crystal	space group	system	method	surface electron affinity χ [eV]
lanthanum lutetium oxide	P3m1, no. 156	(11$\bar{2}$0) face, 5.6 Å film	PBE0@PBE	0.96